Measurements on Pd3Co (for Pd) yield an ordered moment of 0.45 μB.

Measurements on (CuCl)LaTa2O7 (for Cu) yield an ordered moment of 0.69 μB.

Measurements on UO2 (Fm-3m, CaF2 type, for U) yield an ordered moment of 1.8 μB.

Measurements on NdBa2Cu3O6.35 (Cu1 site, for Cu, in the basal plane) yield an ordered moment of 0.23 μB.

By experiment, one obtains for Er2Fe14BH2.58 (P42/mnm, 16k2 site, for Fe, 25 K) an ordered moment of 2.2 μB.

By experiment, one obtains for NpMn2 (polycrystal, Laves phase, approximate, in applied field, for Np, 5 K) an ordered moment of 0.3 μB.

By experiment, one obtains for FePd (Fm-3m, disordered fcc, atomically disordered, for Pd) an ordered moment of 0.35 μB.